With vdW-DF3-opt2, we obtain for As2TeO8 in C2/m, No. 12 a net moment of 0.00 μB per formula unit.
Calculations on Li12Ni9Al26Si in P-3m1, No. 164 with BEEF-vdW yield a net moment of 0.00 μB per formula unit.
Calculations on Cs2GaH3 in P-3m1, No. 164 with HSEsol yield a net moment of 0.00 μB per formula unit.
With r2SCAN, we obtain for RbPuF4 in Pnma, No. 62 a net moment of 0.00 μB per formula unit.
With r2SCAN, we obtain for Ba2AgMoO6 in C2/m, No. 12 a net moment of 0.00 μB per formula unit.
Calculations on Hf4CoAg in P4/mmm, No. 123 with PBEsol yield a net moment of 0.30 μB per formula unit.
With r2SCAN, we obtain for Al3(As4O6)(AsO4)3 in P-43n a net moment of 0.00 μB per formula unit.
Calculations on VSeTe in P-3m1, No. 164 with LDA (remark: another spin order may be lower) yield a net moment of 0.84 μB per formula unit.
Calculations on Co2TaTe2 in Pnma, No. 62 with r2SCAN+rVV10 yield a net moment of 0.00 μB per formula unit.
Calculations on cubic ZnO2 with HSE06 yield a net moment of 0.00 μB per formula unit.
Calculations on MgCd2CoO4 in R3m, No. 160 with LDA (remark: not the ground state) yield a net moment of 3.09 μB per formula unit.
Calculations on Fe2Ni3Zn in P4/mmm with MS2 yield a net moment of 6.99 μB per formula unit.
With B3LYP, we obtain for o-TbMnO3 (remark: in its own antiferromagnetic order; 4f moments left out) a net moment of 0.00 μB per formula unit.
Calculations on KPt(PO4)2 in P-3, No. 147 with r2SCAN yield a net moment of 0.99 μB per formula unit.
With r2SCAN, we obtain for EuOs2P2 in I4/mmm, No. 139 a net moment of 6.83 μB per formula unit.
With PBE, we obtain for Li5SeBr3 in P3m1, No. 156 a net moment of 0.00 μB per formula unit.